Calculated properties

β-antimony dioxide | r²SCAN+rVV10 | unit-cell volume: 303.8 Å³ | number of atoms in the cell: 24
Ag2NbS8P2 in Pnma | r2SCAN meta-GGA | unit-cell volume (Z = 8): 2248 Å³ | volume per atom: 21.62 Å³
NbSe2I2 in C2/m | rev-vdW-DF2 | volume of the conventional unit cell: 616.7 Å³ | number of formula units Z: 4 | volume per atom: 30.84 Å³
Ni9Mn2W in P4/mmm | r2SCAN meta-GGA | unit cell volume (12 atoms): 136.6 Å³
CuAl in C2/m | DFT (PBE) | unit cell volume: 219.6 Å³ | number of atoms in the cell: 16
HgAu2SiS3Se in Cm | HSE06 hybrid DFT | volume of the conventional unit cell: 398.1 Å³ | number of formula units Z: 2 | volume per atom: 24.88 Å³
La2InO2 in I4/mmm | PET-OMAD-S (machine-learned potential) | unit cell volume (10 atoms): 232.0 Å³
Zn2GdSiGe in P4/nmm | MACE-MPA-0 (machine-learned potential) | volume of the conventional unit cell: 182.8 Å³ | number of formula units Z: 2
Ag2CuAl2 in R-3m | PET-OMat-S (machine-learned potential) | volume of the unit cell (hexagonal axes, 15 atoms): 236.6 Å³
Cd4Mg2S3Se3 in P3m1 | r2SCAN meta-GGA | cell volume V: 315.3 Å³ | number of atoms in the cell: 12
HfAg2Tl2Se4 in C2/m | r²SCAN+rVV10 | conventional cell volume: 445.3 Å³ | number of formula units Z: 2
MgTa2Rh3Sb3 in Cc | r2SCAN meta-GGA | unit cell volume (Z = 4): 707.4 Å³
Y2AsN in P4/mmm | DFT (PBEsol) | conventional cell volume: 77.49 Å³ | number of atoms in the cell: 4
Zn2PN3 in P63mc | r2SCAN meta-GGA | unit-cell volume: 376.6 Å³ | number of atoms in the cell: 36
lithium zinc nitride (LiZnN) in Pnma | r2SCAN meta-GGA | unit cell volume: 117.4 Å³ | number of formula units Z: 4 | volume per atom: 9.780 Å³
Al4As3Bi in P-4m2 | PET-OMAD-S (machine-learned potential) | unit cell volume (Z = 1): 199.0 Å³
ZnPdNa2O4 in P2/m | vdW-DF | unit cell volume: 93.65 Å³ | number of atoms in the cell: 8 | volume per atom: 11.71 Å³
Cu5Co in P2/m | DFT (PBEsol) | cell volume V: 66.82 Å³ | number of atoms in the cell: 6
Si3GeSn2 in Imm2 | HSE06 hybrid DFT | volume of the unit cell (12 atoms): 300.7 Å³ | volume per atom: 25.05 Å³
magnesium ferrite (MgFe2O4) in Cmcm | r2SCAN meta-GGA | volume of the conventional unit cell (28 atoms): 270.5 Å³
SnSrAg2Cl6 in R3 | r²SCAN+D3(BJ) | volume of the unit cell (hexagonal axes, Z = 3): 813.3 Å³
zincblende zinc monoxide | DFT (PBEsol) | volume of the conventional unit cell: 94.73 Å³ | number of atoms in the cell: 8
CuKS in P63/mmc | MACE-MPA-0 (machine-learned potential) | unit-cell volume (6 atoms): 134.7 Å³
CdHgSeTe in P3m1 | SOGGA | cell volume (8 atoms): 249.1 Å³ | volume per atom: 31.13 Å³